compound, symmetry, functional, result
orthorhombic ThSe₂(100) deposited on SiC(110) [F4̄3m], -, r2SCAN+rVV10, work of separation 1.38 J/m2; shortest interfacial contact distance 2.03 angstrom; interfacial dipole energy 0.36 eV
HfNiNa₂O₄, P2/m, r2SCAN+U, ΔE_hull 40 meV atom⁻¹; density ρ 6.36 g/cm3; heat of formation with spin-orbit effects included -2.458 eV per atom